Task: estimate the r2SCAN result for Zn4Cu3Pd in #123.
Answer: imaginary part of the interband dielectric function at 3 eV 6.5 and imaginary part of the interband dielectric function at 5 eV 5.7

Q: What does r2SCAN give for HfV(PO4)3 in R3c?
A: The P–O nearest-neighbor distance is 1.50 angstrom, the V–O nearest-neighbor distance is 1.81 angstrom and the Hf–O nearest-neighbor distance is 2.03 angstrom.

Q: What does r2SCAN give for the (20-1) surface of La3Co2Ga3 in C2/m (ending in La over LaGa)?
A: The workfunction is 2.34 eV.

Q: What does r2SCAN+rVV10 give for C20H14N2O8 in #2?
A: The average Bader charge of C is 0.44 e, the average Bader charge of H is 0.28 e, the average Bader charge of O is -1.25 e and the average Bader charge of N is -1.38 e.

Task: estimate the r2SCAN result for Pd4NiFe in #65.
Answer: total magnetic moment per atom 0.92 μB per atom

Q: What does r2SCAN with HSE06 band edges give for Li on Zn's site in Zn2SiO4-III in Pnma (in the growth that favours it most) (remark: further charges may be stable)?
A: The defect formation energy ΔHD,q (q = 0, EF = EV) is 1.81 eV and the defect formation energy ΔHD,q (q = -1, EF = EV) is 3.29 eV.

Q: What does r2SCAN+U give for CrNiZnO4 in #74?
A: The saturation magnetisation μ_0M_s is 0.66 T and the spin polarization ratio at the Fermi level is 100 %.

Q: What does r2SCAN+rVV10 with HSE06 band edges give for Li substituting for Cd in CdMgTe2 in #156 (growth conditions giving the lowest defect formation energy) (remark: further charges may be stable)?
A: The defect formation energy E^f for a mid-gap Fermi level is 0.19 eV.

Task: estimate the TASK result for Ti2Sb2TeSe in #44 (at a pressure of 0.5 GPa).
Answer: N(E) within ~0.2 eV of EF 0.181 states/eV per atom

Q: What does r2SCAN+U give for MnRbP2O7 in #14?
A: The K0 is 57 GPa.

Q: What does r2SCAN give for Pd5Hf in #12?
A: The lightness in the CIE L*a*b* color space is 79, the CIELAB a* (+ red, − green) is 1, the CIELAB b* is -2 and the C* (CIELAB color) is 2.

Q: What does r2SCAN give for BaSr2BN3 in #123?
A: The CBM effective mass is 0.33 m_e.